Li<sub>2</sub>ZnAl<sub>2</sub>S<sub>5</sub> in Pna2<sub>1</sub> by r²SCAN → conventional cell volume (Z = 4) 793.2 Å³, volume per atom 19.83 Å³
luzonite AlGa<sub>3</sub>As<sub>4</sub> in P-43m by PBEsol → volume of the conventional unit cell 185.3 Å³, number of formula units Z 1
MoWO<sub>5</sub> in I4mm by PBEsol → volume of the conventional unit cell 246.5 Å³, number of atoms in the cell 14
BaPdGeSi2 in I4mm by r²SCAN → cell volume V (10 atoms) 206.7 Å³
InGaSb2 in P3m1 by PET-OMat-S (machine-learned potential) → cell volume (4 atoms) 133.4 Å³, volume per atom 33.36 Å³
TlPdF3 in Pm-3m by r²SCAN → volume of the conventional unit cell (Z = 1) 78.04 Å³
LaPbSbO<sub>6</sub> in P312 by PBEsol → conventional cell volume (Z = 1) 133.4 Å³
Ba<sub>3</sub>ZnAs<sub>2</sub>O in P4/mmm by LDA → unit-cell volume 218.2 Å³, number of atoms in the cell 7, volume per atom 31.17 Å³
AlGa<sub>3</sub>Sb<sub>2</sub>As<sub>2</sub> in Amm2 by LDA → unit cell volume (16 atoms) 426.9 Å³
Gd2SeP in R-3m by PBEsol → conventional cell volume (hexagonal axes) 279.1 Å³, number of atoms in the cell 12
CuAu-ordered AlGaAs<sub>2</sub> by PBEsol → cell volume (4 atoms) 91.33 Å³
lithium orthoplumbate in Cmcm by r²SCAN → unit cell volume 393.1 Å³, number of atoms in the cell 36